First-principles data

When tetragonal intermetallic BeCdPb2Bi4 in I-4 is calculated with GGA-PBEsol, the volume per atom is 35.0 Å^3/atom.
When rhombohedral potassium lead tin bromide (K2PbSnBr6) in R3 is calculated with r²SCAN+rVV10, the electron effective mass m* is 0.81 m0.
We ran r²SCAN on orthorhombic Lu2H3P3O9 in Pnma and found that its calculated direct band gap is 6.20 eV.
We ran r²SCAN on tetragonal intermetallic Zr2MnCu in P4/mmm and found that its C11 is 149 GPa, its C12 is 72.3 GPa, its C13 is 89.6 GPa, its C33 is 112 GPa, its C44 is 54.0 GPa and its C66 is 36.3 GPa.
We ran r²SCAN on a neutral Al vacancy in GaAl3As4 in P-43m (Al-rich) and found that its unrelaxed formation energy E_f is 4.73 eV.
We ran r²SCAN+rVV10 on rhombohedral sodium thallium fluoride (Na3TlF6) in R3 and found that its volume per atom is 13.9 Å^3/atom.
We ran r²SCAN on wurtzite-kesterite ZnCu2SiS4 and found that its directionally averaged hole effective mass (harmonic mean) is 0.854 m0.
We ran r²SCAN on trigonal MgBaAsH in P3m1 and found that its electron effective mass m* is 0.42 m0.